DFT results

When ScAsS3 in Pnma is calculated with r2SCAN+rVV10, the C11 is 55.1 GPa, the C12 is 29.2 GPa, the C13 is 18.1 GPa, the C22 is 111 GPa, the C23 is 13.4 GPa and the C33 is 27.7 GPa. We ran r2SCAN on Ti4AsN2S in P-6m2 and found that its C11 is 337 GPa, its C12 is 103 GPa, its C13 is 122 GPa, its C33 is 365 GPa and its C44 is 151 GPa. We ran r2SCAN on Mn4Fe2Ga3 intermetallic in P-3m1 and found that its C11 is 218 GPa, its C12 is 80.6 GPa, its C13 is 24.7 GPa, its C33 is 193 GPa, its C44 is 44.7 GPa and its C14 is -43.0 GPa. We ran r2SCAN on GaY4N2S in P-6m2 and found that its C11 is 194 GPa, its C12 is 64.5 GPa, its C13 is 69.9 GPa, its C33 is 187 GPa and its C44 is 73.7 GPa. We ran r2SCAN+rVV10 on Fe4Te3Se in P1 and found that its C11 is 64.3 GPa, its C12 is 10.8 GPa, its C13 is 13.4 GPa, its C22 is 28.0 GPa, its C23 is 10.1 GPa and its C33 is 64.4 GPa. When the barium niobium oxide Ba2NbO4 in I4/mmm is calculated with r2SCAN, the C11 is 228 GPa, the C12 is 67.4 GPa, the C13 is 79.7 GPa, the C33 is 191 GPa, the C44 is 41.6 GPa and the C66 is 58.8 GPa. We ran r2SCAN+rVV10 and r2SCAN on Mg3Si4O12 in Cc and found that its C44 is 16.2 GPa, its C55 is 3.4 GPa, its C66 is 81.3 GPa, its C15 is -8.2 GPa, its C25 is -6.8 GPa and its C35 is -1.0 GPa. When Sr2PdPt3Ga4 intermetallic in P-4m2 is calculated with r2SCAN, the C11 is 141 GPa, the C12 is 68.5 GPa, the C13 is 93.9 GPa, the C33 is 132 GPa, the C44 is 35.1 GPa and the C66 is 4.4 GPa. When Ag9Ge2O11N in P1 is calculated with r2SCAN, the C11 is 104 GPa, the C12 is 70.5 GPa, the C13 is 77.4 GPa, the C22 is 78.7 GPa, the C23 is 70.4 GPa and the C33 is 120 GPa. We ran r2SCAN on SrMg11Al intermetallic in C2/m and found that its C46 is -0.6 GPa. We ran r2SCAN on Mg2PdCuGa4 intermetallic in Amm2 and found that its C11 is 124 GPa, its C12 is 78.5 GPa, its C13 is 64.0 GPa, its C22 is 147 GPa, its C23 is 52.6 GPa and its C33 is 155 GPa. When Zr2Ni3CuAl2 intermetallic in P3m1 is calculated with r2SCAN, the C11 is 270 GPa, the C12 is 107 GPa, the C13 is 95.8 GPa, the C33 is 255 GPa, the C44 is 65.8 GPa and the C14 is 2.5 GPa. We ran r2SCAN on CuInSiS4 in I-4 and found that its C16 is -1.5 GPa. When CoSb2O4 in P42/m is calculated with r2SCAN+U, the C16 is 0.3 GPa. When HfNb2Fe intermetallic in Cmcm is calculated with r2SCAN, the C11 is 249 GPa, the C12 is 100 GPa, the C13 is 107 GPa, the C22 is 219 GPa, the C23 is 135 GPa and the C33 is 226 GPa. When Hf4C2O in C2/m is calculated with r2SCAN, the C46 is -30.0 GPa. When Cu2NbV3(PO4)6 in P1 is calculated with r2SCAN+U, the C24 is 10.8 GPa, the C25 is -0.5 GPa, the C26 is 3.5 GPa, the C34 is 7.7 GPa, the C35 is 10.9 GPa and the C36 is 3.6 GPa. When the iron cobalt arsenide Fe3CoAs4 in Pm is calculated with r2SCAN, the C11 is 199 GPa, the C12 is 53.8 GPa, the C13 is 67.6 GPa, the C22 is 153 GPa, the C23 is 37.5 GPa and the C33 is 190 GPa. We ran r2SCAN on RuZnLaSrO6 in Pc and found that its C11 is 250 GPa, its C12 is 114 GPa, its C13 is 136 GPa, its C22 is 207 GPa, its C23 is 112 GPa and its C33 is 235 GPa. When CoGeTe3 in R-3 is calculated with r2SCAN+rVV10, the C15 is -4.0 GPa. We ran r2SCAN on CaAg2Al3 in P6/mmm and found that its C11 is 145 GPa, its C12 is 41.3 GPa, its C13 is 44.2 GPa, its C33 is 184 GPa and its C44 is 52.9 GPa. We ran r2SCAN+rVV10 on C4HBr2NO2 in P21/c and found that its C44 is 6.4 GPa, its C55 is 13.9 GPa, its C66 is 9.6 GPa, its C15 is 7.6 GPa, its C25 is 9.8 GPa and its C35 is 2.0 GPa. We ran r2SCAN on the barium aluminum nitride Ba6Al5N in R-3c and found that its C11 is 49.9 GPa, its C12 is 19.2 GPa, its C13 is 16.2 GPa, its C33 is 53.5 GPa, its C44 is 18.1 GPa and its C14 is 3.5 GPa. When Nb2Se in C2/m is calculated with r2SCAN, the C44 is 62.0 GPa, the C55 is 46.2 GPa, the C66 is 66.4 GPa, the C15 is -3.7 GPa, the C25 is -3.1 GPa and the C35 is -8.0 GPa. We ran r2SCAN+rVV10 on TiNiBi in Pmma (remark: elastically unstable) and found that its C11 is 105 GPa, its C12 is 76.8 GPa, its C13 is 31.3 GPa, its C22 is 180 GPa, its C23 is 9.3 GPa and its C33 is 71.0 GPa. We ran r2SCAN+U and HSE06 on the manganese tantalum molybdenum oxide MnTaMoO6 in P42nm and found that its C11 is 253 GPa, its C12 is 158 GPa, its C13 is 138 GPa, its C33 is 321 GPa, its C44 is 80.9 GPa and its C66 is 177 GPa. We ran r2SCAN on Ba13Nb14O42 in P-1 and found that its C44 is 106 GPa, its C55 is 93.7 GPa, its C66 is 108 GPa, its C14 is 8.5 GPa, its C15 is -7.1 GPa and its C16 is -15.3 GPa. We ran r2SCAN on TaNb4C4 in I4/m and found that its C11 is 521 GPa, its C12 is 162 GPa, its C13 is 108 GPa, its C33 is 564 GPa, its C44 is 136 GPa and its C66 is 174 GPa. We ran r2SCAN on the scandium titanium aluminum nitride Sc2TiAlN in P4/mmm and found that its C11 is 243 GPa, its C12 is 36.0 GPa, its C13 is 77.3 GPa, its C33 is 279 GPa, its C44 is 89.5 GPa and its C66 is 82.5 GPa. When MgPTe3 in C2/m is calculated with r2SCAN+rVV10, the C11 is 69.0 GPa, the C12 is 18.4 GPa, the C13 is 6.4 GPa, the C22 is 69.2 GPa, the C23 is 6.9 GPa and the C33 is 28.9 GPa. We ran r2SCAN on La4Ge5Si2 in P2/m and found that its C46 is 3.8 GPa. We ran r2SCAN on Ca3Pd3Ga8 in Immm and found that its C44 is 44.4 GPa, its C55 is 57.3 GPa and its C66 is 41.4 GPa.